{"compound": "RhPd₁₄Sn", "space_group": "Amm2, no. 38", "method": "r2SCAN", "first-neighbor distance r(Pd–Pd) [angstrom]": 2.76, "NN Pd–Sn separation [angstrom]": 2.76, "NN Rh–Pd separation [angstrom]": 2.76}
{"compound": "RbNiNpS₃", "space_group": "P2₁/m, no. 11", "method": "r²SCAN+rVV10", "NN Ni–S separation [angstrom]": 2.25, "NN Np–S separation [angstrom]": 2.65, "NN Rb–S separation [angstrom]": 3.35}
{"compound": "lead dioxide", "space_group": "P2₁/m, no. 11", "method": "r²SCAN+rVV10", "first-neighbor distance r(O–O) [angstrom]": 1.21, "NN Pb–O separation [angstrom]": 2.18}
{"compound": "LaMgOsO6", "space_group": "P312", "method": "r2SCAN", "NN Os–O separation [angstrom]": 1.88, "NN Mg–O separation [angstrom]": 2.05, "NN La–O separation [angstrom]": 2.43}